Simulation summary

Calculations on Sr2MgZrS5 [Cmc21] with r²SCAN (remark: signs depend on the cell's orientation) yield a second-order non-linear optical coefficient d32 of 3.57 pm/V, a second-order non-linear optical coefficient d31 of -1.37 pm/V and a second-order non-linear optical coefficient d33 of 1.32 pm/V.
With r²SCAN, we obtain for chalcopyrite ZnSiSb2 (remark: signs depend on the cell's orientation) a second-order non-linear optical coefficient d14 of 209 pm/V.